C15H20Cl2NRh (P2_1/m, no. 11); r²SCAN+rVV10 shifted to the HSE06 gap; refractive index at 36° from [001] at a wavelength of 589 nm: 1.82; n (E ∥ b, λ = 589 nm): 1.85; refractive index n at 53° from [100] (λ = 589 nm): 1.90
In2PN (I-42d); HSEsol; calculated smallest direct gap: 0.68 eV; mass per unit volume: 5.87 g/cc; decomposition energy (negative if stable): 240 meV per atom
Ca4Mg3Ir2 (C2/m); r2SCAN; shear modulus μ: 19.7 GPa; Young's modulus: 50.0 GPa; transverse contraction ratio: 0.27; mass per unit volume: 4.34 g/cc; bulk modulus: 34.7 GPa; elastic anisotropy index Aᵁ: 1.4
C7H11ClCuN2O (P-1, no. 2); r²SCAN+rVV10; nearest-neighbour H–C distance: 1.08 Å; nearest-neighbour N–C distance: 1.34 Å; nearest-neighbour C–O distance: 1.41 Å; nearest-neighbour Cu–O distance: 1.91 Å; nearest-neighbour Cu–Cl distance: 2.21 Å